First-principles data

* CuZn<sub>2</sub>AlO<sub>4</sub> (I-42m, no. 121): DFT-r2SCAN conventional cell volume (16 atoms) 181.3 Å³
* Sc3InGaN5 (Imm2): DFT-PBEsol volume of the unit cell (20 atoms) 222.7 Å³
* CaCuAs (P6<sub>3</sub>/mmc, no. 194): r2SCAN+rVV10 unit cell volume (Z = 2) 117.3 Å³, volume per atom 19.55 Å³
* HfNb<sub>2</sub>N<sub>3</sub> (C2/m, no. 12): SevenNet-l3i5 (machine-learned potential) unit-cell volume 271.0 Å³, number of formula units Z 4
* Ge<sub>2</sub>N<sub>2</sub>O (Cmc2<sub>1</sub>, no. 36): DFT (LDA) unit cell volume (20 atoms) 272.8 Å³
* MgCdHg2Se4 (Pmm2): DFT-PBEsol cell volume (8 atoms) 224.5 Å³
* Li<sub>3</sub>Ta<sub>2</sub>NbCo<sub>3</sub>Al<sub>3</sub> (Imm2, no. 44): r2SCAN+rVV10 unit cell volume 307.1 Å³, number of atoms in the cell 24
* Pd<sub>8</sub>CuAu (Cmmm, no. 65): DFT-r2SCAN volume of the unit cell 297.4 Å³, number of formula units Z 2, volume per atom 14.87 Å³
* BaAsO<sub>3</sub> (Fm-3m, no. 225): DFT-HSE06 unit cell volume (40 atoms) 517.3 Å³
* BaAuPb<sub>6</sub> (P4/mmm, no. 123): DFT-PBEsol unit cell volume 259.9 Å³, number of formula units Z 1
* Cr<sub>2</sub>Ni (Fmmm, no. 69): AM05 conventional cell volume 128.7 Å³, number of formula units Z 4, volume per atom 10.72 Å³
* TlPbFCl2 (P21/m): rVV10 unit cell volume (Z = 2) 268.0 Å³